First-principles data

| crystal | space group | method | remark | result |
|---|---|---|---|---|
| Pd5CuHg3 | P-31m | DFT (r2SCAN) | - | E_form -0.18 eV per atom |
| SrFeHf2N4 | Cmcm | DFT (r2SCAN) | - | Fe 3d orbital occupancy per atom 6.3; iron 3d band centre (filled states only, Fermi level at zero) -3.90 eV; Hf 5d orbital occupancy per atom 2.2; hafnium 5d band centre (filled states only, Fermi level at zero) -4.51 eV; N 2p orbital occupancy per atom 4.3; nitrogen 2p band centre (filled states only, Fermi level at zero) -4.44 eV |
| hexagonal Mn5Si3(0001) | P63/mcm | DFT (r2SCAN) | - | electron work function 3.46 eV |
| Pd3MgIn2 | P-3m1 | DFT-PBEsol | - | E_form -0.63 eV per atom |
| Ag2InAl | P4/mmm | DFT (r2SCAN) | - | Vzz(Al) -0.57 ×10²¹ V/m²; EFG asymmetry parameter η at the Al site 0.00; magnitude of CQ(Al) 2.02 MHz; frequency of the uppermost Al NQR line 0.605 MHz |
| AgGaSe2(101) (I-42d)/MgGeP2(101) (I-42d) heterointerface, coincidence cell 2 | - | r2SCAN+rVV10 with dielectric-dependent hybrid r2SCAN band edges | this method missed its lab check | barrier height for electrons going from MgGeP2 to AgGaSe2 -0.54 eV |
| C11H11IN4O | P-1 | r2SCAN+rVV10 shifted to the HSE06 gap | - | computed absorption onset relative to the band gap 0.15 eV; E_onset (direct absorption, α = 10/μm) 3.88 eV; optical absorption coefficient for vertical transitions at a wavelength of 589 nm 0.00 per μm; η_max of an ideal 0.5 μm thick solar cell (direct transitions only) 8.0 % |
| K2SrSn4 | C2/c | DFT (r2SCAN) | - | avg. Bader charge (K) 0.73 e; avg. Bader charge (Sr) 1.42 e; avg. Bader charge (Sn) -0.72 e |